First-principles data

Compound  Space group  Method  Width of hyperbolic range [eV]  Mean interband ε2 from 800 to 2500 nm
Ti4Mn3Cu  No. 47  r2SCAN  0.00  35
LaPtIn  No. 189  r2SCAN  0.00  28
ScAuSb2  No. 8  r2SCAN  0.00  37
CaMgRh  P-62m  r2SCAN  0.00  43
YCuSbO  No. 129  r2SCAN  1.49  6.0
HfNbMo2  No. 123  r2SCAN  0.00  44
SrPd3Bi3  No. 176  r2SCAN+rVV10  0.00  37
La5AuGa4Al15  No. 107  r2SCAN  0.00  46
Sr2Pt3InGe4  No. 115  r2SCAN  0.00  27
Sc3ZrC2Te2  No. 156  r2SCAN  0.25  8.3
Mg6AlBi  Amm2  r2SCAN  0.00  77
LaIr3P  No. 107  r2SCAN  0.00  41
Sc2MnZn3  No. 194  r2SCAN  0.00  35
Ba3Au8  Immm  r2SCAN  0.00  27
Ti3NbRh2  No. 123  r2SCAN  0.00  52
Y4Se7  P-42m  r2SCAN  1.30  0.58
MgRhZn6  No. 191  r2SCAN  0.00  38
Mg3Sc4S8  No. 12  r2SCAN  0.06  1.4
HfAu4Zn2  No. 166  r2SCAN  0.00  52
Zr2AgZn2  P4/mbm  r2SCAN  0.00  32
ScMg2Rh4In  No. 123  r2SCAN  0.00  26
Y3Sc  No. 25  r2SCAN  0.00  26
Zr6FePd2  P-62m  r2SCAN  0.00  59
ScCu  No. 62  r2SCAN  0.00  40
TiRhGa  No. 194  r2SCAN  0.00  52
Y2Ni2In  No. 65  r2SCAN  0.00  34
SrNiGa  C2/m  r2SCAN  0.00  35
Y4Ru2In5  P2/m  r2SCAN  0.00  46
Sr3Mg4Pt4  No. 71  r2SCAN  0.00  31
La3Pd2Al4  No. 12  r2SCAN  0.00  39
Ti4Al3  No. 191  r2SCAN  0.00  46
Sr2NiPdAl4  Amm2  r2SCAN  0.00  35